chalcopyrite ZnSiAs2; PET-OMAD-S (machine-learned potential); unit cell volume: 342.2 Å³; number of formula units Z: 4